DFT results

Ca5As4 [Cmce] was studied in r2SCAN+rVV10, where its constant-volume heat capacity (Cv, 50 K) equals 66.6 J/(mol K), its constant-volume heat capacity (Cv, 100 K) equals 150.3 J/(mol K), its constant-volume heat capacity (Cv, 200 K) equals 200.7 J/(mol K), its constant-volume heat capacity (Cv, 298 K) equals 213.3 J/(mol K), its constant-volume heat capacity (Cv, 600 K) equals 221.4 J/(mol K) and its constant-volume heat capacity (Cv, 1000 K) equals 223.2 J/(mol K).
Ag2 Se1 Te2 [P-1] was studied in r2SCAN+rVV10, where its E above hull equals 91 meV atom⁻¹, its atomization energy per atom equals 2.79 eV atom⁻¹, its D(EF) equals 0.17 per eV per atom, its γ_bare equals 1.95 mJ/(mol K²), its mass density equals 7.05 g cm⁻³ and its energy of formation including the spin-orbit interaction equals 0.020 eV atom⁻¹.
La8S [P-62m] was studied in DFT-r2SCAN, where its E above hull equals 81 meV atom⁻¹, its atomization energy per atom equals 4.28 eV atom⁻¹, its D(EF) equals 1.06 per eV per atom, its γ_bare equals 22.41 mJ/(mol K²) and its mass density equals 6.03 g cm⁻³.
Within DFT-r2SCAN, Pd4 Si4 Sr3 [Immm] is found to have an E above hull of 16 meV atom⁻¹, an atomization energy per atom of 4.45 eV atom⁻¹, a D(EF) of 0.44 per eV per atom, a γ_bare of 11.4 mJ/(mol K²) and a mass density of 5.77 g cm⁻³.
HfGeSe [P4/nmm] was studied in DFT-PBEsol, where its entropy (298.15 K) equals 98.76 J/(mol K).
Within PBEsol+DMFT, the (11-20) surface of Co1 Fe1 Sb2 Ti2 [R3m] (film 4.1 angstroms in thickness) is found to have a γel of 41.598 mJ/(mol K²).
The (001) surface of Co2 Ir3 Ru2 [C2/m] (film 15.6 angstroms in thickness) was studied in PBEsol+DMFT, where its γel equals 40.684 mJ/(mol K²).
Within PBEsol+DMFT, Ti4N [Cmmm] is found to have a γel of 8.745 mJ/(mol K²).
Within DFT-r2SCAN, Co4 Si1 Y1 [Cmmm] is found to have an E above hull of 83 meV atom⁻¹, an atomization energy per atom of 4.90 eV atom⁻¹, a D(EF) of 0.65 per eV per atom, a γ_bare of 9.18 mJ/(mol K²) and a mass density of 7.00 g cm⁻³.
Co1 Ir1 La8 Ni2 [P2/m] was studied in DFT-r2SCAN, where its E above hull equals 66 meV atom⁻¹, its atomization energy per atom equals 4.62 eV atom⁻¹, its D(EF) equals 0.72 per eV per atom, its γ_bare equals 20.4 mJ/(mol K²), its mass density equals 6.62 g cm⁻³ and its energy of formation including the spin-orbit interaction equals -0.229 eV atom⁻¹.
Within DFT-r2SCAN, In6 Sc1 Y1 [P4/mmm] is found to have an E above hull of 2 meV atom⁻¹, an atomization energy per atom of 3.28 eV atom⁻¹, a D(EF) of 0.49 per eV per atom, a γ_bare of 9.12 mJ/(mol K²) and a mass density of 7.22 g cm⁻³.
Mg1 Sn1 Zn1 [P63mc] was studied in DFT-r2SCAN, where its E above hull equals 64 meV atom⁻¹, its atomization energy per atom equals 2.23 eV atom⁻¹, its D(EF) equals 0.24 per eV per atom, its γ_bare equals 1.68 mJ/(mol K²), its mass density equals 5.46 g cm⁻³ and its energy of formation including the spin-orbit interaction equals -0.084 eV atom⁻¹.
B2 Ru5 Si1 Ti2 [P4/mbm] was studied in DFT-r2SCAN, where its E above hull equals 0.0 meV atom⁻¹, its atomization energy per atom equals 6.53 eV atom⁻¹, its D(EF) equals 0.44 per eV per atom, its γ_bare equals 10.3 mJ/(mol K²) and its mass density equals 8.86 g cm⁻³.
Ag3 Ga1 Mg1 Zn1 [P21/m] was studied in DFT-r2SCAN, where its E above hull equals 52 meV atom⁻¹, its atomization energy per atom equals 2.49 eV atom⁻¹, its D(EF) equals 0.25 per eV per atom, its γ_bare equals 3.48 mJ/(mol K²) and its mass density equals 7.86 g cm⁻³.
Within DFT-r2SCAN, orthorhombic perovskite CaHfS3 is found to have a vib. entropy (50 K) of 15.0 J/(mol K), a vib. entropy (100 K) of 49.5 J/(mol K), a vib. entropy (200 K) of 111.0 J/(mol K), a vib. entropy (298 K) of 155.0 J/(mol K), a vib. entropy (600 K) of 238.5 J/(mol K) and a vib. entropy (1000 K) of 301.0 J/(mol K).
Ge2 La1 Pd1 Sn1 [I4mm] was studied in PBEsol+DMFT, where its γel equals 3.040 mJ/(mol K²).